DFT results

r²SCAN gives tetragonal LaPd$_6$Sn in P4/mmm an energy above hull of 24 meV/atom, a cohesive energy of 4.61 eV/atom, a states at Fermi level of 0.24 per eV per atom, an unenhanced Sommerfeld coefficient of 4.48 mJ/(mol K²), a density of 10.74 g/cm³ and a formation energy with spin-orbit coupling of -0.631 eV/atom.
r²SCAN predicts that orthorhombic FeMnP in Pnma has an energy above hull of 36 meV/atom, a cohesive energy of 4.26 eV/atom, a states at Fermi level of 0.19 per eV per atom, an unenhanced Sommerfeld coefficient of 1.35 mJ/(mol K²) and a density of 6.78 g/cm³.
r2SCAN+U predicts that tetragonal Ca$_3$Ni$_2$O$_6$ in I4/mmm has an energy above hull of 98 meV/atom, a states at Fermi level of 0.18 per eV per atom, an unenhanced Sommerfeld coefficient of 4.7 mJ/(mol K²) and a density of 4.29 g/cm³.
r²SCAN gives tetragonal Au$_2$NiSn$_2$ in I4$_1$/amd an energy above hull of 108 meV/atom, a cohesive energy of 3.65 eV/atom, a states at Fermi level of 0.42 per eV per atom, an unenhanced Sommerfeld coefficient of 4.95 mJ/(mol K²), a density of 11.91 g/cm³ and a formation energy with spin-orbit coupling of -0.050 eV/atom.
r2SCAN+U+rVV10 predicts that vacancy-ordered double perovskite CrCs$_2$I$_6$ has an energy above hull of 43 meV/atom, a states at Fermi level of 0.87 per eV per atom, an unenhanced Sommerfeld coefficient of 18.45 mJ/(mol K²), a density of 4.95 g/cm³ and a formation energy with spin-orbit coupling of -1.048 eV/atom.
r²SCAN predicts that tetragonal Al$_4$Gd$_2$Ge$_2$Pt in I4/mmm has an energy above hull of 0.0 meV/atom, a cohesive energy of 4.80 eV/atom, a states at Fermi level of 0.34 per eV per atom, an unenhanced Sommerfeld coefficient of 7.20 mJ/(mol K²), a density of 7.23 g/cm³ and a formation energy with spin-orbit coupling of -0.820 eV/atom.
r²SCAN predicts that hexagonal RuSnY in P$\bar{6}$2m has an energy above hull of 72 meV/atom, a cohesive energy of 5.11 eV/atom, a states at Fermi level of 0.64 per eV per atom, an unenhanced Sommerfeld coefficient of 4.53 mJ/(mol K²), a density of 8.15 g/cm³ and a formation energy with spin-orbit coupling of -0.551 eV/atom.
r²SCAN predicts that orthorhombic AsCoHf in Pnma has an energy above hull of 46 meV/atom, a cohesive energy of 5.42 eV/atom, a states at Fermi level of 0.10 per eV per atom, an unenhanced Sommerfeld coefficient of 0.75 mJ/(mol K²), a density of 11.81 g/cm³ and a formation energy with spin-orbit coupling of -0.771 eV/atom.
r²SCAN gives tetragonal Al$_2$CoCuPt$_2$Ti$_2$ in P$\bar{4}$m2 an energy above hull of 0.0 meV/atom, a cohesive energy of 5.39 eV/atom, a states at Fermi level of 0.23 per eV per atom, an unenhanced Sommerfeld coefficient of 4.32 mJ/(mol K²), a density of 9.73 g/cm³ and a formation energy with spin-orbit coupling of -0.818 eV/atom.
r2SCAN+rVV10 predicts that monoclinic Au$_4$Ba$_3$P$_2$ in C2/m has an energy above hull of 28 meV/atom, a cohesive energy of 4.15 eV/atom, a states at Fermi level of 0.19 per eV per atom, an unenhanced Sommerfeld coefficient of 3.96 mJ/(mol K²), a density of 8.90 g/cm³ and a formation energy with spin-orbit coupling of -0.923 eV/atom.
r²SCAN gives tetragonal CrIrO$_6$Zn in P4$_2$nm an energy above hull of 135 meV/atom, a cohesive energy of 4.60 eV/atom, a states at Fermi level of 0.12 per eV per atom, an unenhanced Sommerfeld coefficient of 2.61 mJ/(mol K²), a density of 7.33 g/cm³ and a formation energy with spin-orbit coupling of -1.376 eV/atom.
r²SCAN gives tetragonal Ga$_2$Pd$_2$Sr in I4/mmm an energy above hull of 86 meV/atom, a cohesive energy of 3.82 eV/atom, a states at Fermi level of 0.47 per eV per atom, an unenhanced Sommerfeld coefficient of 5.50 mJ/(mol K²) and a density of 7.21 g/cm³.
r²SCAN predicts that Mg4Cu2In3 in C2/m has an energy above hull of 52 meV/atom, a cohesive energy of 2.51 eV/atom, a states at Fermi level of 0.30 per eV per atom, an unenhanced Sommerfeld coefficient of 6.30 mJ/(mol K²) and a density of 5.24 g/cm³.
r²SCAN predicts that orthorhombic Ag$_7$ScZn$_5$ in Imm2 has an energy above hull of 27 meV/atom, a cohesive energy of 2.52 eV/atom, a states at Fermi level of 0.40 per eV per atom, an unenhanced Sommerfeld coefficient of 12.2 mJ/(mol K²) and a density of 8.72 g/cm³.
r²SCAN predicts that hexagonal Cu$_6$InZn in P$\bar{6}$m2 has an energy above hull of 35 meV/atom, a cohesive energy of 3.42 eV/atom, a states at Fermi level of 0.28 per eV per atom, an unenhanced Sommerfeld coefficient of 5.28 mJ/(mol K²) and a density of 9.05 g/cm³.
r²SCAN predicts that YCoIr in Imma has an energy above hull of 7 meV/atom, a cohesive energy of 5.90 eV/atom, a states at Fermi level of 0.58 per eV per atom, an unenhanced Sommerfeld coefficient of 4.14 mJ/(mol K²), a density of 11.2 g/cm³ and a formation energy with spin-orbit coupling of -0.572 eV/atom.